Compound, Space group, Case, Method, Remark, Result
(10-10)-oriented V3Mo3Sb2 surface, R32, 4.1 Å thick, r²SCAN+SOC, -, density of states within about 0.2 eV of the Fermi level 0.760 states/eV per atom
RbLiHfS3, Cmcm, point defect Vac_Hf, r²SCAN with HSE06 band edges, further charges may be stable, transition level above valence band (+2/0) 0.68 eV; transition level below conduction band (+2/0) 1.83 eV; transition level above valence band (0/-4) 1.41 eV; transition level below conduction band (0/-4) 1.10 eV